compound & symmetry & case & functional & remark & result \\
\hline
ErAl₂Ge₂ & P3̄m1, trigonal & (101̄0) slab, a half-occupied layer of Er termination above AlGe & r²SCAN & - & work function 3.47 eV \\
cubic double perovskite AgBr$_{6}$CrCs$_{2}$ & - & - & r2SCAN+U+rVV10 & - & DOS effective mass m$_{d}$* of the conduction band 0.71 m₀; effective density of states at the conduction band edge at 300 K 1.5e+19 cm^-3; gap to the next-higher conduction band in the same spin channel 0.52 eV; effective hole mass 0.77 m₀; m$_{h}$* (DOS) 4.4 m₀; effective valence band density of states (300 K) 2.3e+20 cm^-3 \\
ScZr$_{3}$ & Pmm2 & lattice parameters set to YZr$_{3}$ values & HSE & doubtful: the average over energy may be far from the value at the Fermi level itself, and can even change the other way & density of states N(E) averaged over approximately E$_{F}$ ± 0.2 eV 0.612 states/eV per atom; average electron speed at the Fermi level 3.598 10⁵ m/s \\
ScNb2Pd9 & I4/mmm & - & r²SCAN & - & real part of the dielectric function at 633 nm 15; absorptive part ε$_{2}$ of the complex permittivity for 633 nm light 27 \\
NiPb4 & Fmmm & - & r²SCAN & - & calculated VBM–CBM gap 0.00 eV \\
4H-S$_{2}$Sn & - & substitutional gallium on the tin site & HSE & further charges may be stable & transition level (+1/-1) above E$_{v}$ 0.68 eV; transition level (+1/-1) below E$_{c}$ 1.48 eV \\
Sn3PbCl4I4 & P1 & - & r2SCAN+rVV10 & - & average distance between Sn and its 7 nearest neighbours 3.179 Å \\
PrCrSe3 & Pnma & - & Meep, on r2SCAN with the gap of HSE06 & - & wire-grid extinction ratio (ER) at λ = 365 nm 23.6 dB; wire-grid polarizer transmittance at 365 nm 68 % \\
N$_{2}$OTaY & Ima2 & - & r²SCAN & doubtful: it includes the strain energy of another functional's geometry & E$_{form}$ -2.17 eV/atom \\
Cr$_{2}$Se$_{2}$Te$_{2}$Ti & Cm & uniaxial strain ε = -1.5% along [100] & PBEsol+DMFT & - & maximum PM-phase persistent d-shell moment 3.676 Bohr magnetons; max. instantaneous d moment 3.855 Bohr magnetons \\
Si3GeO8 & Pmmm & - & r²SCAN & - & lowest zone-center optical phonon frequency (negative if imaginary) 203.2 cm^-1; directionally averaged lattice thermal conductivity κ$_{L}$ at 300 K 49.96 W m⁻¹ K⁻¹; average κ$_{L}$ at 300 K (isotopically pure) 51.78 W m⁻¹ K⁻¹ \\
K3AgSe4 & Immm & - & r2SCAN+rVV10 & - & luminous transmittance T$_{lum}$ for a 10 nm thin film 92 %; spectral width of the indefinite-permittivity range 0.76 eV; average imaginary part of the interband relative permittivity (800–2500 nm) 1.2 \\
K3ZnF5 & I4/mcm & - & r²SCAN & - & d$_{NN}$(Zn–F) 1.88 Å; d$_{NN}$(K–F) 2.57 Å \\
BiFeMg$_{2}$O$_{6}$ & R3 & - & r2SCAN+U & - & Néel temperature 14 K; T$_{ord}$ (mean field) 30 K; T$_{CW}$ -65 K; width of the magnon spectrum 5.2 meV; maximum magnon velocity 3.1 km s⁻¹; magnon velocity (minimum) 0.43 km s⁻¹ \\
In2Al4P3Sb3 & P3m1 & - & rVV10 & doubtful: the gap is so narrow that the bands may be crossed or inverted & calculated VBM–CBM gap 0.07 eV \\
Ca$_{3}$Hg$_{2}$P$_{4}$ & C2/m & lattice parameters set to Ca$_{3}$Zn$_{2}$P$_{4}$ values & HSE & - & density of states N(E) averaged over approximately E$_{F}$ ± 0.2 eV 0.032 states/eV per atom \\
WFeSi & F-43m & at 600 K & r²SCAN & - & lattice thermal conductivity (k$_{L}$) 18 W m⁻¹ K⁻¹; isotopically pure lattice thermal conductivity 18 W m⁻¹ K⁻¹; polycrystalline lattice thermal conductivity (100 nm grain size) 10 W m⁻¹ K⁻¹; phonon thermal diffusivity D$_{ph}$ 6.2 mm²/s; C$_{V}$/V 2.85 MJ/(m³ K); heat-capacity-weighted mean anharmonic linewidth relative to frequency (%) 0.69 \\
K2NiF4-type Ca$_{2}$GeO$_{4}$ & I4/mmm & oxygen self-interstitial & r2SCAN with HSE06 band edges & further charges may be stable & 0–0 transition energy for hole capture starting from charge state -2 2.67 eV; relaxation energy for hole capture in charge state -2 1.36 eV; mean phonon energy ħω for hole capture at q = -2 36 meV; lower limit of the Huang-Rhys parameter for hole capture at q = -2 37.8; classical barrier ΔE$_{b}$ for non-radiative hole capture in the -2 charge state 0.32 eV; PL band maximum ħω_max for radiative capture of a VBM hole in charge state -2 1.31 eV \\
GeSTh & I4/mmm & - & r²SCAN & - & lightness in the CIE L*a*b* color space 68; a* coordinate in CIELAB color space 0.00; b* 1; CIELAB chroma C* 1 \\
double perovskite O$_{6}$Sr$_{2}$TaY & - & substitutional zirconium on the yttrium site, optimal growth conditions for forming the defect & r2SCAN with HSE06 band edges & - & formation energy with the Fermi level at midgap -1.56 eV \\
LaSe$_{4}$TbTl$_{2}$ & P2/m & - & r2SCAN+rVV10 & - & hole effective mass m$_{h}$* normal to the (001) plane 0.21 m₀; hole effective mass along a 0.46 m₀; hole effective mass along the b axis 0.46 m₀ \\
ZnO/Mg$_{0.3125}$Cd$_{0.0625}$Zn$_{0.625}$O heterojunction on ZnO(0001) & - & - & HSE06+SOC & - & barrier height for electrons going from ZnO to Mg$_{0.3125}$Cd$_{0.0625}$Zn$_{0.625}$O 0.280 eV; calculated E$_{g}$(ZnO) 2.472 eV; calculated E$_{g}$(Mg$_{0.3125}$Cd$_{0.0625}$Zn$_{0.625}$O) 2.890 eV \\
Ta3Si & P42/n & - & r²SCAN & - & N_5d(E$_{F}$) of Ta in states/(eV·Ta atom) 0.57; N_3p(E$_{F}$) of Si in states/(eV·Si atom) 0.073 \\
Cu$_{3}$O$_{12}$PrScTc$_{3}$ & R$\bar{3}$ & - & r2SCAN+U+rVV10, by a search for non-collinear orders & 4f moments left out & total magnetization from a noncollinear calculation 3.45 μB per formula unit \\
Sc4CNS2 & P2/m & - & r²SCAN & - & DOS at E$_{F}$ 0.24 per eV per atom \\
Bi$_{2}$STe$_{2}$ & R3m & 300 K & r2SCAN+rVV10 & - & κ-weighted median phonon group velocity for transport along the least conductive direction 1.1 km s⁻¹; median relaxation time τ of the heat carriers in the most thermally resistive direction 79 ps \\
La6Ru2Rh & C2/m & - & r²SCAN & - & density 6.72 g/cc \\
MoW$_{2}$ & Fmmm & - & r²SCAN & - & electric field gradient V$_{zz}$ at W -1.55 ×10²¹ V/m²; W quadrupolar asymmetry parameter η$_{Q}$ 0.76; electric field gradient V$_{zz}$ at Mo 1.20 ×10²¹ V/m²; Mo quadrupolar asymmetry parameter η$_{Q}$ 0.90; magnitude of the Mo quadrupole coupling constant 0.639 MHz; highest nuclear quadrupole resonance frequency of molybdenum 0.172 MHz \\
S$_{2}$SeZn$_{3}$ & Cc & - & r2SCAN+rVV10 & - & modulus of elasticity in shear 33 GPa; modulus of elasticity in tension 87 GPa \\
BrI$_{7}$Nb$_{3}$ & Cm & - & r2SCAN+rVV10 & - & m$_{h}$* (DOS) 3.9 m₀; effective valence band density of states (300 K) 1.9e+20 cm^-3; separation of the two highest valence bands in the VBM spin channel 0.65 eV \\
La$_{2}$ScSi$_{2}$ & Immm & - & r²SCAN & - & ħω_p 1.74 eV; Fermi-surface rms average of v$_{F}$ 2.48 ×10⁵ m/s; ρλ 46.2 ×10⁻¹⁶ Ω m²; minimum plasma frequency 1.22 eV; largest principal plasma frequency 2.34 eV; resistivity–mean free path product along the best axis 30.9 ×10⁻¹⁶ Ω m² \\
Mn$_{1.25}$V$_{3.75}$SiB$_{2}$ & I4/mcm & random-alloy phase & r²SCAN & - & volume per atom 10.8 Å³/atom \\